DFT results

Q: What does r2SCAN+rVV10 give for trigonal Bi$_{2}$Ge$_{2}$Te$_{5}$?
A: The mean electron mass is 0.19 electron masses.

Task: estimate the DFT-r2SCAN result for Tl5SbO5 in Cmc21.
Answer: mean electron mass 0.87 electron masses

Task: estimate the r2SCAN+rVV10 result for C$_{11}$H$_{8}$ClN$_{3}$O in P-1.
Answer: mean electron mass 5.40 electron masses

Q: What does DFT-r2SCAN give for magnesium orthogermanate (Mg$_{2}$GeO$_{4}$) in P-3m1?
A: The mean electron mass is 0.40 electron masses.

Q: What does DFT-HSE06 give for Mg$_{2}$CdZnTe$_{4}$ (magnesium cadmium zinc telluride) in Pm?
A: The mean electron mass is 0.14 electron masses.

Task: estimate the r2SCAN+rVV10 result for RbCaPS4 in P21/m.
Answer: mean electron mass 0.85 electron masses

Task: estimate the DFT-r2SCAN result for Ti$_{3}$Cu$_{3}$La$_{3}$Sr$_{6}$O$_{20}$ in Cm.
Answer: mean electron mass 4.90 electron masses

Task: estimate the DFT-r2SCAN result for vanadium antimonate (VSbO$_{4}$) in P2$_{1}$/c.
Answer: mean electron mass 6.30 electron masses

Task: estimate the DFT-r2SCAN result for PbGe$_{2}$Si$_{3}$N$_{8}$ in Pm.
Answer: mean electron mass 0.45 electron masses

Q: What does MS0 give for LuScH2Br4 in P-6m2, #187 (1 + 1 superlattice) (remark: doubtful)?
A: The mean electron mass is 6.82 electron masses.

Q: What does r2SCAN+rVV10 give for CeBiNSe2 in P4/nmm?
A: The mean electron mass is 0.22 electron masses.

Task: estimate the r2SCAN+rVV10 result for C$_{22}$H$_{14}$F$_{2}$ in P-1.
Answer: mean electron mass 4.60 electron masses

Task: estimate the r2SCAN+rVV10 result for AlBN$_{2}$ in Pmm2 (at p = 6 GPa).
Answer: mean electron mass 0.61 electron masses

Q: What does DFT-PBEsol give for AlCdInO$_{4}$ (aluminum cadmium indium oxide) in R3m?
A: The mean electron mass is 0.22 electron masses.

Task: estimate the DFT-r2SCAN result for Na6O(PO4)Cl in F-43m.
Answer: mean electron mass 0.48 electron masses

Task: estimate the DFT-r2SCAN result for Sr$_{4}$Li$_{2}$Si$_{4}$ON$_{8}$ in P4/mnc.
Answer: mean electron mass 0.66 electron masses

Q: What does mBEEF give for KLiBe$_{2}$Sb$_{2}$ (potassium lithium beryllium antimonide) in P-3m1?
A: The mean electron mass is 0.38 electron masses.

Q: What does r2SCAN-L give for orthorhombic RbLi2F3 in Immm?
A: The mean electron mass is 0.59 electron masses.

Task: estimate the DFT-r2SCAN result for lead hexafluorozirconate (PbZrF$_{6}$) in Cmme.
Answer: mean electron mass 2.10 electron masses

Task: estimate the DFT-r2SCAN result for NaErPO$_{4}$F in C2/m.
Answer: mean electron mass 0.51 electron masses

Q: What does r2SCAN+rVV10 give for C$_{6}$H$_{12}$Cl$_{4}$Hg$_{2}$N$_{4}$ in Fddd?
A: The mean electron mass is 0.79 electron masses.

Q: What does r2SCAN+rVV10 give for KBiCdBr$_{6}$ (potassium bismuth cadmium bromide) in P-31c?
A: The mean electron mass is 1.20 electron masses.

Q: What does rSCAN give for Cd$_{3}$ZnTe$_{4}$ (cadmium zinc telluride) in Pmm2?
A: The mean electron mass is 0.09 electron masses.

Task: estimate the r2SCAN+rVV10 result for C12H26Cl2N6O12Pd in P-1.
Answer: mean electron mass 27.00 electron masses